| Formula | Theory | Remark | Result |
|---|---|---|---|
| amorphous Ti60Ta40 oxide | r²SCAN+rVV10 | a learned potential made the glass | harmonic lattice specific heat C_V at 100 K 0.167 J g⁻¹ K⁻¹; harmonic lattice specific heat C_V at 150 K 0.259 J g⁻¹ K⁻¹; harmonic lattice specific heat C_V at 200 K 0.332 J g⁻¹ K⁻¹; harmonic lattice specific heat C_V at 250 K 0.387 J g⁻¹ K⁻¹; harmonic lattice specific heat C_V at 300 K 0.428 J g⁻¹ K⁻¹; harmonic lattice specific heat C_V at 400 K 0.482 J g⁻¹ K⁻¹ |
| amorphous La63Nb37 oxide | r²SCAN+rVV10 | a learned potential made the glass | harmonic lattice specific heat C_V at 100 K 0.181 J g⁻¹ K⁻¹; harmonic lattice specific heat C_V at 150 K 0.257 J g⁻¹ K⁻¹; harmonic lattice specific heat C_V at 200 K 0.312 J g⁻¹ K⁻¹; harmonic lattice specific heat C_V at 250 K 0.350 J g⁻¹ K⁻¹; harmonic lattice specific heat C_V at 300 K 0.377 J g⁻¹ K⁻¹; harmonic lattice specific heat C_V at 400 K 0.412 J g⁻¹ K⁻¹ |
| glassy Ge16Sb13Se71 | r²SCAN+rVV10 | a learned potential made the glass | harmonic lattice specific heat C_V at 500 K 0.293 J g⁻¹ K⁻¹; harmonic lattice specific heat C_V at 600 K 0.295 J g⁻¹ K⁻¹ |
| a-P5Si28Ti16Zr51 | r²SCAN | a learned potential made the glass | harmonic lattice specific heat C_V at 500 K 0.379 J g⁻¹ K⁻¹; harmonic lattice specific heat C_V at 600 K 0.383 J g⁻¹ K⁻¹ |